CsAuBrCl2 in I4/mmm, No. 139 by r2SCAN+rVV10 shifted to the HSE06 gap → absorption threshold for vertical transitions at α = 10 μm⁻¹ 1.19 eV, theoretical maximum power conversion efficiency of a 0.5 μm thick solar cell from direct absorption 31.5 %
Rb2Sc2UTe6 in C2/m by r2SCAN+rVV10 shifted to the HSE06 gap → absorption threshold for vertical transitions at α = 10 μm⁻¹ 2.44 eV, theoretical maximum power conversion efficiency of a 0.5 μm thick solar cell from direct absorption 22.1 %
Hf(BH4)4 in P-43m by r2SCAN+rVV10 shifted to the HSE06 gap → absorption threshold for vertical transitions at α = 10 μm⁻¹ 7.25 eV, 589 nm absorption coefficient due to k-conserving transitions 0.00 per μm, theoretical maximum power conversion efficiency of a 0.5 μm thick solar cell from direct absorption 0.0 %
RbCaIrH6 in F-43m, No. 216 by r2SCAN shifted to the HSE06 gap → absorption threshold for vertical transitions at α = 10 μm⁻¹ 5.34 eV, 589 nm absorption coefficient due to k-conserving transitions 0.00 per μm, theoretical maximum power conversion efficiency of a 0.5 μm thick solar cell from direct absorption 0.0 %
Na3AgBr4 in Pm-3m, No. 221 by r2SCAN+rVV10 shifted to the HSE06 gap → absorption threshold for vertical transitions at α = 10 μm⁻¹ 4.61 eV, 589 nm absorption coefficient due to k-conserving transitions 0.00 per μm, theoretical maximum power conversion efficiency of a 0.5 μm thick solar cell from direct absorption 0.0 %
Fr2Cu2F7 in C2/m, No. 12 by r2SCAN shifted to the HSE06 gap → absorption threshold for vertical transitions at α = 10 μm⁻¹ 1.08 eV, theoretical maximum power conversion efficiency of a 0.5 μm thick solar cell from direct absorption 28.2 %
Fr2AgIrF6 in Fm-3m, No. 225 by r2SCAN shifted to the HSE06 gap + SOC → absorption threshold for vertical transitions at α = 10 μm⁻¹ 5.60 eV, 589 nm absorption coefficient due to k-conserving transitions 0.00 per μm, theoretical maximum power conversion efficiency of a 0.5 μm thick solar cell from direct absorption 0.2 %
lanthanum stannate pyrochlore by r2SCAN shifted to the HSE06 gap → absorption threshold for vertical transitions at α = 10 μm⁻¹ 5.53 eV, 589 nm absorption coefficient due to k-conserving transitions 0.00 per μm, theoretical maximum power conversion efficiency of a 0.5 μm thick solar cell from direct absorption 0.0 %
CaLa2O4 in Fd-3m, No. 227 by r2SCAN shifted to the HSE06 gap → absorption threshold for vertical transitions at α = 10 μm⁻¹ 5.72 eV, 589 nm absorption coefficient due to k-conserving transitions 0.00 per μm, theoretical maximum power conversion efficiency of a 0.5 μm thick solar cell from direct absorption 0.0 %
C14H17BF2N4 in P-1, No. 2 by r2SCAN+rVV10 shifted to the HSE06 gap → absorption threshold for vertical transitions at α = 10 μm⁻¹ 1.44 eV